When CoRuP in Pnma is calculated with DFT (r2SCAN), the elastic constant C11 is 390 GPa, the elastic constant C12 is 170 GPa, the elastic constant C13 is 193 GPa, the elastic constant C22 is 396 GPa, the elastic constant C23 is 173 GPa and the elastic constant C33 is 431 GPa.
We ran DFT (r2SCAN) on CuAl6(PO4)4(OH)8·4H2O in P-1 and found that its elastic constant C45 is 7.5 GPa, its elastic constant C46 is 10.7 GPa and its elastic constant C56 is 6.4 GPa.
When MoPd9Au2 in P4/mmm is calculated with DFT (r2SCAN), the elastic constant C11 is 232 GPa, the elastic constant C12 is 175 GPa, the elastic constant C13 is 159 GPa, the elastic constant C33 is 224 GPa, the elastic constant C44 is 75.7 GPa and the elastic constant C66 is 92.4 GPa.
We ran DFT (r2SCAN) on NbFeP2 in Pnma and found that its elastic constant C44 is 128 GPa, its elastic constant C55 is 89.7 GPa and its elastic constant C66 is 153 GPa.
When Be2Sn2AsP3 in C2 is calculated with DFT (r2SCAN), the elastic constant C46 is -1.2 GPa.
When Ac2(CN2)S2 in C2/m is calculated with DFT (r2SCAN), the elastic constant C46 is 0.2 GPa.
When Ba3Al2Sn3 in Cmcm is calculated with DFT (r2SCAN), the elastic constant C11 is 60.0 GPa, the elastic constant C12 is 20.7 GPa, the elastic constant C13 is 16.3 GPa, the elastic constant C22 is 45.2 GPa, the elastic constant C23 is 12.5 GPa and the elastic constant C33 is 93.2 GPa.
When Mg6Ni in P-1 is calculated with DFT (r2SCAN), the elastic constant C44 is 36.2 GPa, the elastic constant C55 is 41.3 GPa, the elastic constant C66 is 34.0 GPa, the elastic constant C14 is -0.4 GPa, the elastic constant C15 is 11.4 GPa and the elastic constant C16 is 19.3 GPa.